Formula, Symmetry, System, Method, Remark, Result
tetragonal Ti5Si4(001) on orthorhombic RuSb2(101), -, -, r2SCAN+rVV10 with HSE06 band edges, this method failed a lab check: a barrier's change between two metals on one substrate, n-type Schottky barrier height 0.52 eV; p-type Schottky barrier height 0.00 eV
Br6CrSr2, No. 14, -, r2SCAN+U+rVV10, -, me* (DOS) 7.1 m_0; NC (300 K) 4.7e+20 per cm³; E(next same-spin CB) − E(lowest CB) 0.00 eV; energy of the opposite-spin conduction band minimum above the CBM 1.88 eV; mh* 11 m_0; density-of-states mass md* for holes 5.6 m_0
Ag2CaS4Sb, No. 119, Sb-121 Mossbauer data, DFT (r2SCAN), -, Sb Mössbauer shift δ (w.r.t. InSb) -5.93 mm/s; Sb quadrupole coupling constant 2.14 mm/s; antimony electric field gradient (Vzz) -4.88 ×10²¹ V/m²; Sb quadrupolar asymmetry parameter ηQ 0.00
Pd3PtSi4Zr2, No. 115, -, DFT (r2SCAN), -, volume 16.0 Å³/atom
Ni6PSn2, No. 189, -, DFT (r2SCAN), -, formation energy -0.25 eV atom⁻¹
K3O9Pu2Sr, No. 8, -, hybrid DFT (HSE06), -, calculated energy band gap 2.42 eV
Cl2Cs2F4Ru, No. 69, -, DFT (r2SCAN), -, θCW -6.7 K
AlSbTeZn, No. 160, -, DFT (PBEsol), -, formation energy -0.25 eV atom⁻¹